Calculated properties

formula, symmetry, case, functional, mean atomic volume [Å3/atom]
monoclinic Sr3MoO6 (strontium molybdenum oxide), "C2/m, No. 12", at 10 GPa, PBEsol, 13.5